r²SCAN predicts that In4MgSc2Y [R-3m] has an In 5p orbital occupancy per atom of 2.4 and an E_F-referenced center of mass of the occupied In 5p partial DOS of -2.67 eV.
r²SCAN+rVV10 predicts that KRuH2Cl8 [P-1] has a K 3p orbital occupancy per atom of 6.0, a K 3p-band center vs. VBM (occupied states) of -11.66 eV, a Ru 4d orbital occupancy per atom of 6.0, a Ru 4d-band center vs. VBM (occupied states) of -3.59 eV, a H 1s orbital occupancy per atom of 0.4 and a H 1s-band center vs. VBM (occupied states) of -5.11 eV.